r2SCAN+rVV10 shifted to the HSE06 gap predicts that Tl2NbSCl5 (I4mm) has a calculated absorption onset relative to the band gap of 0.76 eV, a threshold energy for direct absorption of 10 per micrometer of 3.48 eV, a 589 nm absorption coefficient due to k-conserving transitions of 0.00 per μm and an ideal PCE at 0.5 μm absorber thickness (direct transitions only) of 2.1 %.
r2SCAN+rVV10 shifted to the HSE06 gap gives MgZnSn2As4 (I-4) a calculated absorption onset relative to the band gap of 0.07 eV, a threshold energy for direct absorption of 10 per micrometer of 2.09 eV, a 589 nm absorption coefficient due to k-conserving transitions of 10 per μm and an ideal PCE at 0.5 μm absorber thickness (direct transitions only) of 28.5 %.
r2SCAN+rVV10 shifted to the HSE06 gap gives Na2SnTeS4 (I-4) a calculated absorption onset relative to the band gap of 0.06 eV, a threshold energy for direct absorption of 10 per micrometer of 2.77 eV, a 589 nm absorption coefficient due to k-conserving transitions of 0.00 per μm and an ideal PCE at 0.5 μm absorber thickness (direct transitions only) of 9.2 %.
r2SCAN shifted to the HSE06 gap predicts that Fr3TeF8 (I-42m) has a calculated absorption onset relative to the band gap of 0.11 eV, a threshold energy for direct absorption of 10 per micrometer of 1.50 eV, a 589 nm absorption coefficient due to k-conserving transitions of 0.00 per μm and an ideal PCE at 0.5 μm absorber thickness (direct transitions only) of 6.2 %.
r2SCAN shifted to the HSE06 gap with spin–orbit coupling predicts that Ca4PbPo5 (I4/mmm) has a calculated absorption onset relative to the band gap of 0.16 eV, a threshold energy for direct absorption of 10 per micrometer of 1.23 eV and an ideal PCE at 0.5 μm absorber thickness (direct transitions only) of 3.8 %.
r2SCAN+rVV10 shifted to the HSE06 gap gives Ba3Th2ZrAs6 (C2/m) a calculated absorption onset relative to the band gap of 0.50 eV, a threshold energy for direct absorption of 10 per micrometer of 1.02 eV, a 589 nm absorption coefficient due to k-conserving transitions of 34 per μm and an ideal PCE at 0.5 μm absorber thickness (direct transitions only) of 3.3 %.
r2SCAN+U shifted to the HSE06 gap predicts that Li2W(PO4)2 (P2_1/c) has a calculated absorption onset relative to the band gap of 0.18 eV, a threshold energy for direct absorption of 10 per micrometer of 3.68 eV, a 589 nm absorption coefficient due to k-conserving transitions of 0.35 per μm and an ideal PCE at 0.5 μm absorber thickness (direct transitions only) of 9.6 %.
r2SCAN shifted to the HSE06 gap predicts that LaAcNpN4 (I4mm) has a calculated absorption onset relative to the band gap of 0.22 eV, a threshold energy for direct absorption of 10 per micrometer of 2.62 eV, a 589 nm absorption coefficient due to k-conserving transitions of 0.047 per μm and an ideal PCE at 0.5 μm absorber thickness (direct transitions only) of 15.8 %.